First-principles data

Formula  Space group  System  experiment  Functional  Remark  Result
CaWN2  P63/mmc  -  -  r²SCAN, quasi-harmonic to first order, at constant pressure, with the electrons' part, if any  -  heat capacity at constant pressure at 300 K by r2SCAN 72.4 J/(mol K)
In<sub>4</sub>Sn<sub>4</sub>Bi<sub>3</sub>  P-1  -  -  r²SCAN+rVV10  -  energy above hull 69 meV/atom; cohesive energy 2.87 eV/atom; states at Fermi level 0.47 per eV per atom; unenhanced Sommerfeld coefficient 12.3 mJ/(mol K²); density 8.32 g/cm³; formation energy with spin-orbit coupling 0.051 eV/atom
Ca<sub>2</sub>HfTiO<sub>6</sub>  P2<sub>1</sub>/c  -  -  DFT (r2SCAN)  -  vibrational entropy (50 K) 9 J/(mol K); vibrational entropy (100 K) 44 J/(mol K); vibrational entropy (200 K) 126 J/(mol K); vibrational entropy (298 K) 198 J/(mol K); vibrational entropy (600 K) 351 J/(mol K); vibrational entropy (1000 K) 473 J/(mol K)
Sc<sub>2</sub>Si<sub>2</sub>O<sub>7</sub>  P2<sub>1</sub>/c  -  Sc2Si2O7 (C2/m): linear thermal expansion coefficient = 5.37 10⁻⁶/K (ceramic, 298 to 1723 K)  first-order quasi-harmonic phonons in HSE06 (with r²SCAN's k-mesh correction)  -  mean linear thermal expansion at 300 K by HSE06 3.6 10⁻⁶/K; mean linear thermal expansion from 300 to 1000 K by HSE06 5.0 10⁻⁶/K; mean Grüneisen parameter at 300 K by HSE06 0.71; thermal pressure coefficient at 300 K by HSE06 1.69 MPa/K; Reuss bulk modulus at 300 K by HSE06 154.6 GPa; heat capacity at constant pressure at 300 K by HSE06 183 J/(mol K)
MoMn<sub>2</sub>  P6<sub>3</sub>/mmc  -  -  DFT (r2SCAN)  -  energy above hull 99 meV/atom; cohesive energy 3.93 eV/atom; states at Fermi level 0.75 per eV per atom; unenhanced Sommerfeld coefficient 5.28 mJ/(mol K²); density 8.42 g/cm³
Mg3Si2O5(OH)4  P31m  -  Mg3Si2O5(OH)4 (serpentine): heat capacity = 65.465 cal/(mol K) (298 K)  r²SCAN+rVV10  -  isochoric heat capacity (50 K) 16 J/(mol K); isochoric heat capacity (100 K) 72 J/(mol K); isochoric heat capacity (200 K) 191 J/(mol K); isochoric heat capacity (298 K) 268 J/(mol K); isochoric heat capacity (600 K) 364 J/(mol K); isochoric heat capacity (1000 K) 400 J/(mol K)
non-crystalline Ge<sub>16</sub>Se<sub>54</sub>S<sub>30</sub> (at.%)  -  -  -  r²SCAN+rVV10  a learned potential made the glass  vibrational entropy at 300 K 4.63 k_B per atom; zero-point energy 32.5 meV/atom
Sc<sub>4</sub>BiAs<sub>2</sub>  Cmcm  -  -  DFT (r2SCAN)  -  energy above hull 42 meV/atom; cohesive energy 4.61 eV/atom; states at Fermi level 0.60 per eV per atom; unenhanced Sommerfeld coefficient 9.94 mJ/(mol K²); density 5.53 g/cm³; formation energy with spin-orbit coupling -1.154 eV/atom
CaRhO3  P6322  -  -  DFT (r2SCAN)  -  energy above hull 63 meV/atom; cohesive energy 5.06 eV/atom; states at Fermi level 0.30 per eV per atom; unenhanced Sommerfeld coefficient 3.50 mJ/(mol K²); density 4.75 g/cm³
ErCd  Pm-3m  -  -  DFT (r2SCAN)  -  isochoric heat capacity (50 K) 31.2 J/(mol K); isochoric heat capacity (100 K) 43.8 J/(mol K); isochoric heat capacity (200 K) 48.2 J/(mol K); isochoric heat capacity (298 K) 49.2 J/(mol K); isochoric heat capacity (600 K) 49.6 J/(mol K); isochoric heat capacity (1000 K) 49.8 J/(mol K)
Mg<sub>6</sub>Se<sub>5</sub>S  C2/m  -  -  r²SCAN+rVV10, harmonic, at constant volume  -  harmonic heat capacity at 298 K by r2SCAN 280 J/(mol K)
MgAl<sub>2</sub>SiN<sub>4</sub>  Pc  -  -  r²SCAN, harmonic, at constant volume  -  harmonic heat capacity at 298 K by r2SCAN 119.2 J/(mol K)
VNiSi  Pnma  (010) facet, d<sub>slab</sub> = 7.0 Å  -  PBEsol+DMFT  -  electronic heat capacity coefficient γ 17.490 mJ/(mol K²)
BaSrAuZn  Amm2  -  -  DFT (r2SCAN)  -  energy above hull 23 meV/atom; cohesive energy 2.67 eV/atom; states at Fermi level 0.71 per eV per atom; unenhanced Sommerfeld coefficient 6.72 mJ/(mol K²); density 6.21 g/cm³; formation energy with spin-orbit coupling -0.499 eV/atom
LaIrNi  Imma  -  -  PBEsol+DMFT  -  electronic heat capacity coefficient γ 5.847 mJ/(mol K²)
UHO  F-43m  -  -  DFT (r2SCAN)  -  energy above hull 62 meV/atom; cohesive energy 5.54 eV/atom; states at Fermi level 0.49 per eV per atom; unenhanced Sommerfeld coefficient 3.42 mJ/(mol K²); density 10.39 g/cm³; formation energy with spin-orbit coupling -1.977 eV/atom